Simulation summary

- amorphous Si–N–H (72 at.% Si, 5 at.% N and 23 at.% H, 2.150 g/cc): r2SCAN+rVV10 (remark: a learned potential made the glass) pressure in the simulation cell 2.1 GPa
- amorphous C19H16O7Si58 (2.481 g/cc): r2SCAN+rVV10 (remark: a learned potential made the glass) pressure in the simulation cell 2.1 GPa